Task: estimate the PBE force theorem, Monte Carlo result for rhombohedral Co17Lu2 (R-3m) (transition: Curie).
Answer: T_C (magnetic force theorem) 1206 K
In the lab, Co17Lu2 (P63/mmc) shows a Curie temperature of 1202 K.

Task: estimate the PBE force theorem, Monte Carlo result for tetragonal RuCrSr2O6 (I4/m) (transition: Curie).
Answer: T_C (magnetic force theorem) 620 K

Q: What does PBE force theorem, Monte Carlo give for low-temperature phase BiMn (transition: Curie)?
A: The T_C (magnetic force theorem) is 619 K.
Experiment gives it a Curie temperature of 630 K (hexagonal).

Q: What does PBE force theorem, Monte Carlo give for cubic Co4MgLa (F-43m) (transition: Curie)?
A: The T_C (magnetic force theorem) is 554 K.